* Fe2Ga [I4/mmm, no. 139]: phonons alone in PBEsol, with the spins held in order, at 300 K phonon-limited resistivity at 300 K 9.66 μΩ cm, phonon-limited mean free path of electrons at 300 K 12.7 nm
* In2PS [I41/amd, no. 141], spin-orbit: if heavy: phonons alone in r²SCAN, at 300 K phonon-limited resistivity at 300 K 13.73 μΩ cm, mean free path of electrons at 300 K in r2SCAN, with any correction for spin-orbit coupling 12.9 nm
* HfCo7 [P4/mmm]: phonons alone in PBEsol, with the spins held in order, at 300 K phonon-limited resistivity at 300 K 13.51 μΩ cm, phonon-limited mean free path of electrons at 300 K 20.0 nm